Simulation summary

Within rVV10, CuAlCl4 (I-4) (remark: doubtful: it relaxed to a cell whose proportions differ from the given one's by over 8%) is found to have a cell volume V (12 atoms) of 283.7 Å³.